First-principles data

At the r²SCAN level, Bi1 Cl3 K1 N1 O3 (space group P21/c, no. 14) shows a Bader partial charge averaged over K sites of 0.89 e, a Bader partial charge averaged over Bi sites of 1.84 e, a Bader partial charge averaged over N sites of 0.88 e, a Bader partial charge averaged over Cl sites of -0.63 e and a Bader partial charge averaged over O sites of -0.57 e. At the r²SCAN level, Mo3 W1 (space group Cmcm, no. 63) shows a Bader partial charge averaged over W sites of -0.15 e and a Bader partial charge averaged over Mo sites of 0.05 e. At the r²SCAN level, Ag3 Al2 Zn3 (space group C2/m, no. 12) shows a Bader partial charge averaged over Ag sites of -0.66 e, a Bader partial charge averaged over Zn sites of -0.01 e and a Bader partial charge averaged over Al sites of 1.01 e. At the r²SCAN level, Ag1 Li1 (space group I41/amd, no. 141) shows a Bader partial charge averaged over Li sites of 0.86 e and a Bader partial charge averaged over Ag sites of -0.86 e. At the r²SCAN level, Fe1 P1 Ti1 (space group P-62m, no. 189) shows a Bader partial charge averaged over Ti sites of 1.43 e, a Bader partial charge averaged over Fe sites of 0.04 e and a Bader partial charge averaged over P sites of -1.47 e. At the r2SCAN+rVV10 level, Ag4 Br5 Cl2 (space group P-1, no. 2) shows a Bader partial charge averaged over Ag sites of 0.67 e, a Bader partial charge averaged over Br sites of -0.35 e and a Bader partial charge averaged over Cl sites of -0.45 e. According to r²SCAN, Fe1 Ge2 La2 (space group C2/m, no. 12) has a Bader partial charge averaged over La sites of 1.29 e, a Bader partial charge averaged over Fe sites of 0.01 e and a Bader partial charge averaged over Ge sites of -1.30 e. According to r²SCAN, Ca3 Sn4 Sr2 (space group P21/c, no. 14) has a Bader partial charge averaged over Sr sites of 1.36 e, a Bader partial charge averaged over Ca sites of 1.35 e and a Bader partial charge averaged over Sn sites of -1.69 e. According to r²SCAN, Cu1 Lu1 Pb1 S3 (space group Cmcm, no. 63) has a Bader partial charge averaged over Pb sites of 1.17 e, a Bader partial charge averaged over Lu sites of 1.96 e, a Bader partial charge averaged over Cu sites of 0.41 e and a Bader partial charge averaged over S sites of -1.18 e. At the r²SCAN level, Hg2CdZnS4 (space group I-42m) shows a Bader partial charge averaged over Hg sites of 0.59 e, a Bader partial charge averaged over Cd sites of 0.95 e, a Bader partial charge averaged over Zn sites of 0.97 e and a Bader partial charge averaged over S sites of -0.77 e. At the r²SCAN level, Ac2AlRhO6 (space group Fm-3m) shows a Bader partial charge averaged over Al sites of 2.60 e, a Bader partial charge averaged over Rh sites of 1.35 e, a Bader partial charge averaged over Ac sites of 2.28 e and a Bader partial charge averaged over O sites of -1.42 e. According to r²SCAN, Sc3ZrMn8 (space group P1) has a Bader partial charge averaged over Sc sites of 1.43 e, a Bader partial charge averaged over Zr sites of 1.13 e and a Bader partial charge averaged over Mn sites of -0.68 e. At the r²SCAN level, As3 Hf4 P1 (space group P-3m1, no. 164) shows a Bader partial charge averaged over Hf sites of 1.71 e, a Bader partial charge averaged over As sites of -1.63 e and a Bader partial charge averaged over P sites of -1.95 e. According to r²SCAN, Nb2 P2 V3 (space group C2/m, no. 12) has a Bader partial charge averaged over Nb sites of 0.77 e, a Bader partial charge averaged over V sites of 0.64 e and a Bader partial charge averaged over P sites of -1.74 e. According to r²SCAN, Ag2 Ga1 Mg3 (space group P4/mmm, no. 123) has a Bader partial charge averaged over Mg sites of 1.55 e, a Bader partial charge averaged over Ag sites of -1.56 e and a Bader partial charge averaged over Ga sites of -1.53 e. According to r²SCAN, Al3 Ca2 Mg1 (space group R-3m, no. 166) has a Bader partial charge averaged over Ca sites of 1.27 e, a Bader partial charge averaged over Mg sites of 1.27 e and a Bader partial charge averaged over Al sites of -1.27 e. At the r²SCAN level, Na1 O5 S3 U3 (space group P-62m, no. 189) shows a Bader partial charge averaged over Na sites of 0.86 e, a Bader partial charge averaged over U sites of 2.65 e, a Bader partial charge averaged over O sites of -1.13 e and a Bader partial charge averaged over S sites of -1.04 e. According to r2SCAN+U, Br12 Cs4 In3 Pu1 (space group Im-3m, no. 229) has a Bader partial charge averaged over Cs sites of 0.89 e, a Bader partial charge averaged over In sites of 0.99 e, a Bader partial charge averaged over Pu sites of 1.87 e and a Bader partial charge averaged over Br sites of -0.70 e. According to r²SCAN, Mg4 Nb1 Pd5 (space group P4/mmm, no. 123) has a Bader partial charge averaged over Mg sites of 1.57 e, a Bader partial charge averaged over Nb sites of 1.03 e and a Bader partial charge averaged over Pd sites of -1.47 e. At the r²SCAN level, Hf2 Mg1 Pt2 (space group P4/mbm, no. 127) shows a Bader partial charge averaged over Mg sites of 1.44 e, a Bader partial charge averaged over Hf sites of 1.68 e and a Bader partial charge averaged over Pt sites of -2.40 e. According to r²SCAN, Au6 Hf1 Ti1 (space group Pmm2, no. 25) has a Bader partial charge averaged over Hf sites of 1.97 e, a Bader partial charge averaged over Ti sites of 1.60 e and a Bader partial charge averaged over Au sites of -0.60 e. At the r²SCAN level, Ti2IrCu (space group Fm-3m) shows a Bader partial charge averaged over Ti sites of 1.46 e, a Bader partial charge averaged over Ir sites of -2.32 e and a Bader partial charge averaged over Cu sites of -0.60 e. According to r2SCAN+rVV10, AuSnSe (space group Pnma) has a Bader partial charge averaged over Au sites of -0.29 e, a Bader partial charge averaged over Sn sites of 0.95 e and a Bader partial charge averaged over Se sites of -0.65 e. According to r2SCAN+rVV10, La3 N1 Sb1 (space group P4/mbm, no. 127) has a Bader partial charge averaged over La sites of 1.25 e, a Bader partial charge averaged over Sb sites of -1.90 e and a Bader partial charge averaged over N sites of -1.85 e. According to r²SCAN, Lu2NiSn6 (space group Cmmm) has a Bader partial charge averaged over Lu sites of 1.49 e, a Bader partial charge averaged over Ni sites of -0.53 e and a Bader partial charge averaged over Sn sites of -0.41 e. According to r²SCAN, Au1 Ni4 Np1 (space group F-43m, no. 216) has a Bader partial charge averaged over Np sites of 1.46 e, a Bader partial charge averaged over Ni sites of -0.21 e and a Bader partial charge averaged over Au sites of -0.64 e. According to r²SCAN, C1 Co2 La2 Si2 (space group C2/m, no. 12) has a Bader partial charge averaged over La sites of 1.51 e, a Bader partial charge averaged over Co sites of -0.34 e, a Bader partial charge averaged over Si sites of -0.56 e and a Bader partial charge averaged over C sites of -1.23 e. According to r2SCAN+rVV10, Mn1 Rb2 S4 Sn1 (space group I-4, no. 82) has a Bader partial charge averaged over Rb sites of 0.82 e, a Bader partial charge averaged over Mn sites of 1.21 e, a Bader partial charge averaged over Sn sites of 1.56 e and a Bader partial charge averaged over S sites of -1.11 e. At the r²SCAN level, Ca2 F1 N1 (space group Fd-3m, no. 227) shows a Bader partial charge averaged over Ca sites of 1.45 e, a Bader partial charge averaged over N sites of -2.00 e and a Bader partial charge averaged over F sites of -0.90 e. According to r2SCAN+U, double perovskite La2CuIrO6 (space group P-1, no. 2) has a Bader partial charge averaged over La sites of 2.16 e, a Bader partial charge averaged over Cu sites of 1.14 e, a Bader partial charge averaged over Ir sites of 1.71 e and a Bader partial charge averaged over O sites of -1.20 e. According to r2SCAN+rVV10, Br5 Pb1 Rb1 Tl2 (space group Immm, no. 71) has a Bader partial charge averaged over Rb sites of 0.91 e, a Bader partial charge averaged over Tl sites of 0.70 e, a Bader partial charge averaged over Pb sites of 1.16 e and a Bader partial charge averaged over Br sites of -0.69 e. At the r²SCAN level, As1 Hf4 Si1 (space group P4/mcc, no. 124) shows a Bader partial charge averaged over Hf sites of 0.81 e, a Bader partial charge averaged over Si sites of -1.73 e and a Bader partial charge averaged over As sites of -1.50 e.